DFT results

Q: What does PBEsol give for rhombohedral Th2N (R-3m)?
A: The net magnetization is 0.00 Bohr magnetons per atom.

Task: estimate the r²SCAN result for tetragonal La2Cu3Ga5 (P-4m2).
Answer: enthalpy of formation -0.54 eV atom⁻¹

Task: estimate the r²SCAN result for Ba2AlSn3 (Cm).
Answer: ρλ product along the least favorable axis 41.7 ×10⁻¹⁶ Ω m²

Q: What does r²SCAN give for tetragonal La2ZrN2Se2 (I4/mmm)?
A: The average volume per atom is 20.4 Å3/atom.

Q: What does r²SCAN give for tetragonal TiCrPt6 (P4/mmm)?
A: The optical dielectric constant (real part, 633 nm) is -0.89 and the Im(ε) at 633 nm is 32.

Task: estimate the HSE12 result for the (11-20) surface plane of trigonal HfTiInN (P-3m1) (7.9 Å thick layer) (remark: doubtful: it includes the strain energy of another functional's geometry).
Answer: surface energy σ 1.84 J m⁻²

Task: estimate the r2SCAN+U+rVV10 shifted to the HSE06 gap result for FeH2C8O8F12 (P-1).
Answer: direct absorption onset at α = 1 μm⁻¹ 3.93 eV, calculated onset energy in excess of the band gap Eg 0.02 eV, direct absorption onset at α = 10 μm⁻¹ 3.98 eV, linear absorption coefficient (direct transitions, 589 nm) 0.00 per μm and maximum theoretical PV efficiency for a 0.5-micrometer-thick absorber (direct absorption only) 0.1 %

Q: What does r2SCAN+rVV10 with HSE06 band edges give for B1 KF (100) on top of cubic SrN2O6 (110), fit 2?
A: The valence-band edge of KF above that of SrN2O6 is 0.224 eV and the conduction-band edge of KF above that of SrN2O6 is 2.84 eV.

Q: What does r²SCAN give for tetragonal Y2Sc2CSb2 (I4/mmm)?
A: The average interband dielectric loss factor ε″ over the 800–2500 nm band is 17.

Task: estimate the r²SCAN result for Ir-193 Mossbauer data on tetragonal MgIr4Ge6 (I-42m).
Answer: Ir isomer shift δ (vs. Ir metal) -0.20 mm/s

Q: What does r2SCAN+rVV10 give for cubic K6MgBr8 (Fm-3m)?
A: The electron effective mass mn* (density of states) is 0.42 m_e, the effective density of states in the conduction band at 300 K is 6.8e+18 per cm³, the energy separation to the next conduction band is 1.59 eV, the effective hole mass is 10 m_e, the mdh* is 20 m_e and the valence-band effective DOS at 300 K is 2.3e+21 per cm³.

Task: estimate the HSE06 result for orthorhombic LuScIn2N4 (Cmmm).
Answer: lowest Γ-point phonon frequency excluding acoustic modes (imaginary reported as negative) 104.5 cm-1